Computed values

crystal & symmetry & method & result \\
\hline
η-Mn3N2 & I4/mmm & r²SCAN & cell volume V (10 atoms) 105.8 Å³; volume per atom 10.58 Å³ \\
chalcopyrite AgInSe2 & I-42d & r²SCAN & unit cell volume (Z = 4) 449.1 Å³ \\
orthorhombic CaGaSi & Pmmm & r2SCAN+SOC & unit cell volume (Z = 2) 128.5 Å³ \\
trigonal Mn$_{6}$O & P$\bar{3}$1m & PBEsol & conventional cell volume 68.72 Å³; number of atoms in the cell 7; volume per atom 9.817 Å³ \\
trigonal InGaB$_{2}$N$_{4}$ & P3m1 & PET-OMAD-S (machine-learned potential) & cell volume V 75.56 Å³; number of formula units Z 1; volume per atom 9.445 Å³ \\
stannite-type Cu2ZnGeS4 & - & BEEF-vdW & cell volume V 312.0 Å³; number of atoms in the cell 16 \\
trigonal Mg$_{3}$Zn$_{3}$Se$_{5}$Te & P3m1 & r²SCAN & cell volume 305.5 Å³; number of formula units Z 1 \\
alpha-NaCoO$_{2}$ & - & PBE & unit cell volume (hexagonal axes) 117.2 Å³; number of atoms in the cell 12; volume per atom 9.764 Å³ \\